Simulation summary

rhombohedral IrPdO2 (space group R-3m, rhombohedral) by HSE06 hybrid DFT => conventional cell volume (hexagonal axes) 149.1 Å³, number of atoms in the cell 12
Nb6CoPt (space group Pm-3) by PET-OMat-S (machine-learned potential) => cell volume 136.4 Å³, number of atoms in the cell 8